DFT results

(C2H6OS)(CH2Cl2) in P-1
functional: r²SCAN+rVV10
C11: 17.2 GPa
C12: 6.8 GPa
C13: 7.6 GPa
C22: 20.7 GPa
C23: 3.7 GPa
C33: 19.6 GPa